When NiRuRh2 [Pmmm, orthorhombic] is calculated with DFT (r2SCAN), the formation energy is 0.04 eV/atom.
We ran DFT (PBEsol) on CdHg2S3 [Cc, monoclinic] and found that its formation energy is -0.32 eV/atom.
When Nd3AgGeSe7 [P63] is calculated with DFT (r2SCAN), the formation energy is -1.52 eV/atom.
We ran DFT (r2SCAN) on Fe6Co5Ir [Immm] and found that its formation energy is -0.21 eV/atom.
When Hg4Se3Te [Cm, monoclinic] is calculated with BEEF-vdW, the formation energy is -0.06 eV/atom.
We ran DFT (r2SCAN) on KCaCoH6 [F-43m, cubic] and found that its formation energy is -0.43 eV/atom.
We ran DFT (r2SCAN) on zirconium titanate [C2/c, monoclinic] and found that its formation energy is -3.54 eV/atom. Experimentally, ZrTiO4 (Pbcn) has a formation enthalpy of -2024.1 kJ/mol (298 K).
We ran DFT (r2SCAN) on ZrV2GaN [Cmcm, orthorhombic] and found that its formation energy is -0.81 eV/atom.